{"compound": "MnTaMoIr", "space_group": "P-43m", "method": "DFT-PBEsol", "unit cell volume (Z = 4) [Å³]": 236.5}
{"compound": "TlAuSnF6", "space_group": "P3m1", "method": "SevenNet-0 (machine-learned potential)", "unit cell volume (9 atoms) [Å³]": 148.9}
{"compound": "V3NiP4O16", "space_group": "Pm", "method": "PBE+U", "unit cell volume (Z = 1) [Å³]": 284.4}
{"compound": "sulvanite Cu3VS4", "space_group": "P-43m", "method": "DFT-r2SCAN", "unit cell volume (Z = 1) [Å³]": 155.3}
{"compound": "Rb2HfI6", "space_group": "R-3", "method": "vdW-DF", "unit cell volume (hexagonal axes) [Å³]": 1262, "number of formula units Z": 3}
{"compound": "K2MnCl5Br", "space_group": "I4mm", "method": "DFT-PBEsol", "unit cell volume [Å³]": 456.7, "number of atoms in the cell": 18}
{"compound": "NaSrHfNbO6", "space_group": "F-43m", "method": "DFT-PBEsol", "unit cell volume (Z = 4) [Å³]": 521.1}
{"compound": "KYO2", "space_group": "R-3m", "method": "DFT-PBEsol", "unit cell volume (hexagonal axes, Z = 3) [Å³]": 188.9, "volume per atom [Å³]": 15.74}
{"compound": "Ag2CuAl", "space_group": "P4mm", "method": "r²SCAN+rVV10", "unit cell volume [Å³]": 59.81, "number of formula units Z": 1}
{"compound": "MgZnSiGeO6", "space_group": "R3", "method": "DFT-PBE", "unit cell volume (hexagonal axes) [Å³]": 290.3, "number of atoms in the cell": 30, "volume per atom [Å³]": 9.675}
{"compound": "AuHgTeI", "space_group": "Pmma", "method": "DFT-PBEsol", "unit cell volume [Å³]": 516.6, "number of formula units Z": 4, "volume per atom [Å³]": 32.28}
{"compound": "SnSi3C2Ge2", "space_group": "P3m1", "method": "PET-OMat-S (machine-learned potential)", "unit cell volume [Å³]": 128.5, "number of formula units Z": 1, "volume per atom [Å³]": 16.06}
{"compound": "LiCa2NTe", "space_group": "P4/mmm", "method": "WC", "unit cell volume [Å³]": 99.76, "number of formula units Z": 1}
{"compound": "Ta5FeRu4", "space_group": "P4/mmm", "method": "DFT-r2SCAN", "unit cell volume [Å³]": 155.3, "number of formula units Z": 1}
{"compound": "HfS2", "space_group": "P21/c", "method": "SevenNet-0 (machine-learned potential)", "unit cell volume (Z = 4) [Å³]": 239.7}
{"compound": "Sc6Zn5Si", "space_group": "Cmmm", "method": "DFT-r2SCAN", "unit cell volume [Å³]": 438.0, "number of formula units Z": 2}